CsCl-type ruthenium monosilicide in Pm-3m, No. 221, uniaxial ε_[110] = +1.5%, ε_⊥ = 0
functional: PET-OMAD-S (machine-learned potential)
energy relative to the unstrained structure: 3.249 meV per atom
uniaxial stress σ (positive in tension): 5.524 GPa

NiMn2(BO3)2 in Pnn2, No. 34
functional: r2SCAN+U
net spin moment: 0.18 μB/atom

CuAl2AsN4 in I-4, No. 82
functional: r2SCANh
volume: 10.6 Å³/atom

Rb2GeCl6 in Fm-3m, No. 225
functional: r2SCAN+rVV10
formation enthalpy: -1.71 eV per atom

VMoC in I-4m2
functional: GGA-PBEsol
ρ(300 K): 43.9 μΩ-cm

Lu5Ir2Si2Te4 in Pm, No. 6
functional: r²SCAN
net spin moment: 0.00 μB/atom

InAlP2 in P-4m2, No. 115, +2.4% biaxial strain parallel to (100)
functional: GGA-PBEsol
hole effective mass (harmonic mean over directions): 0.231 m₀
G_H: 37.95 GPa
VRH Young's modulus: 95.50 GPa
energy relative to the unstrained structure: 11.96 meV per atom
average in-plane normal stress (+ tensile, − compressive): 3.450 GPa

LiSbSe2 in C2/c, No. 15
functional: r²SCAN
volume: 24.4 Å³/atom

Ti2Cu2In in P4/mbm, wavelength: 300, thickness: 10
functional: r²SCAN
minimum plasma energy over polarizations: 1.09 eV
second-largest principal plasma energy ħω_p as a fraction of the largest: 0.34
reflectivity R(λ = 300 nm): 37 %
−Re(ε)/Im(ε) at a wavelength of 300 nm: 0.00
CIELAB L*: 80
a* value: 0.00

BeZnS2 in P3m1, No. 156
functional: PET-MAD-S 1.6 (machine-learned potential)
B_0: 83 GPa

Ti2V2Mo5C9 in P-6m2, No. 187
functional: r²SCAN
B_0: 327 GPa

NiSc6Cl10 in P-1, No. 2
functional: r2SCAN+rVV10 with independent particles and HSE06's gap, where absorption reaches 1 per μm
remark: by direct transitions alone, 0.11 eV above the indirect gap
E(α = 1 μm⁻¹): 1.16 eV

Cd2PtS4 in Cmmm, No. 65
functional: r2SCAN+rVV10
B_0: 67 GPa

WMoS4 in R3m, No. 160, +0.75% biaxial strain parallel to (0001)
functional: PBE+D3(BJ)
electron band mass: 0.67 m₀

K3CoO4 in Pnma, No. 62
functional: r2SCAN+U
density: 2.97 g/cm³
ΔE vs. competing phases: 42 meV per atom

CdHgS2 in P-4m2, No. 115
functional: PET-OMAD-S (machine-learned potential)
volume: 25.0 Å³/atom

CoRhAl3 in P3m1, No. 156
functional: MACE-MPA-0 (machine-learned potential)
lowest q = 0 optical phonon frequency ν_opt (minus sign if imaginary): 168.1 cm⁻¹

La3YO6 in Pm, No. 6
functional: r2SCAN, averaged at 300 K
average hole effective mass: 2.76 m₀

rocksalt scandium antimonide, +1% biaxial strain parallel to (110)
functional: GGA-PBEsol
lowest q = 0 optical phonon frequency ν_opt (minus sign if imaginary): 208.6 cm⁻¹
λ: 0.118
mean free path of electrons at 300 K: 24.96 nm

potassium germanium bromide (KGeBr3) in Cmcm, No. 63
functional: r2SCAN+rVV10
B_0: 27 GPa

LuBe2F7 in Cmmm
functional: GGA-PBE
density: 2.59 g/cm³
ΔE vs. competing phases: 16 meV per atom
crystal binding energy relative to isolated atoms: 5.52 eV per atom

KCuZnTe2 in Cccm, No. 66
functional: r²SCAN
density: 5.10 g/cm³
crystal binding energy relative to isolated atoms: 2.79 eV per atom
experiment: KCuZnTe2 (tetragonal, I4/mmm): density = 5.172 g/cm³ (calculated from X-ray cell)

magnesium thiochromite (MgCr2S4) in Fd-3m, No. 227
functional: GGA-PBE
formation enthalpy: -0.93 eV per atom

potassium cyanide (KCN) in Imm2, No. 44
functional: r²SCAN
formation enthalpy: -0.38 eV per atom
experiment: KCN (Fm-3m): formation enthalpy = -113 kJ/mol (298 K)

Ba in Im-3m
functional: revTPSS
computed E_g: 0.00 eV
experiment: band gap = 0 eV (bcc, a metal, no gap)

Cu2Sb-type MnAlGe in P4/nmm
functional: r²SCAN
site magnetic moment (max.): 2.56 μB
saturation magnetization: 0.62 T
absolute spin polarisation at the Fermi level: 45 %
energetic preference for ferromagnetism over the lowest-lying alternative ordering: 24.4 meV per magnetic atom
experiment: ordered moment = 1.7 μB (Cu2Sb type, for Mn, M(I) site), saturation magnetisation = 0.36 T

TiPO3F3 in P21/c, No. 14
functional: r2SCAN+rVV10
density: 2.88 g/cm³
ΔE vs. competing phases: 17 meV per atom
crystal binding energy relative to isolated atoms: 5.53 eV per atom

B2 cobalt aluminide
functional: MACE-MPA-0 (machine-learned potential)
volume: 11.6 Å³/atom

PbCdSeTe in R3m, No. 160, uniaxial ε_[0001] = +1.6%, ε_⊥ = 0
functional: DFT-LDA
lowest q = 0 optical phonon frequency ν_opt (minus sign if imaginary): 51.20 cm⁻¹

GdN in Fm-3m
functional: HSE
net spin moment: 3.50 μB/atom
experiment: saturation moment per atom = 3.5 μB

SrCa2Br6 in Pbcn, No. 60
functional: a learned potential, harmonic, on a structure that the potential relaxed and DFT didn't
minimum optical mode frequency at Γ from a machine-learning force field (MLFF, imaginary modes negative): 20 cm⁻¹
highest zone-centre mode wavenumber from an ML force field neglecting LO/TO splitting: 254 cm⁻¹
lowest phonon frequency at cell-doubling wavevectors from a machine-learning potential (negative if imaginary): 13 cm⁻¹
largest imaginary phonon frequency from a machine-learning potential (given as negative, 0 if none): 0 cm⁻¹
maximum phonon frequency (machine-learning potential): 258 cm⁻¹
average vibrational frequency calculated with a machine-learned force field: 113 cm⁻¹

beta-hafnium nitride bromide in R-3m, No. 166, sheet, 1L
functional: PBE+D3(BJ)
cleavage energy: 0.31 J m-2